We ran r²SCAN on Mn$_2$CeB$_6$ in No. 71 and found that its d$_{NN}$(B–B) is 1.74 angstrom, its shortest Mn–B bond length is 2.11 angstrom and its shortest Ce–B bond length is 2.79 angstrom.
We ran r²SCAN on Cr$_4$InAuS$_8$ in No. 216 and found that its shortest Cr–S bond length is 2.38 angstrom, its shortest Au–S bond length is 2.45 angstrom and its shortest In–S bond length is 2.46 angstrom.
We ran r²SCAN on perovskite barium hafnium sulfide and found that its shortest Hf–S bond length is 2.43 angstrom and its shortest Ba–S bond length is 3.18 angstrom.
We ran r²SCAN on PtRh$_3$Ca$_2$As$_4$ in No. 115 and found that its shortest Rh–As bond length is 2.41 angstrom, its shortest Pt–As bond length is 2.55 angstrom and its shortest Ca–As bond length is 3.23 angstrom.
We ran r²SCAN on Y4IrAl12 in Im-3m and found that its shortest Ir–Al bond length is 2.48 angstrom, its d$_{NN}$(Al–Al) is 2.82 angstrom and its shortest Y–Al bond length is 3.04 angstrom.
We ran r2SCAN+rVV10 on Tl3CrNp3Se8 in R-3m and found that its shortest Cr–Se bond length is 2.65 angstrom, its shortest Np–Se bond length is 2.88 angstrom and its shortest Tl–Se bond length is 3.25 angstrom.
We ran r2SCAN+U+rVV10 on C$_5$H$_6$N$_2$NiO$_6$ in No. 2 and found that its shortest Ni–O bond length is 1.99 angstrom.
We ran r²SCAN on SrCa3Pt4 in P4/mmm and found that its shortest Ca–Pt bond length is 2.99 angstrom and its shortest Sr–Pt bond length is 3.10 angstrom.